First-principles data

| compound | symmetry | case | theory | surface IP [eV] |
|---|---|---|---|---|
| trigonal LiSbTe₂ (112̄0) surface | P3̄m1 | 6.4 Å film | DFT (PBE) | 4.88 |